crystal, space group, method, remark, magnetic moment per formula unit [μB]
TmCo₂Si₂, "I4/mmm, no. 139", DFT-r2SCAN, 4f moments left out, 0.00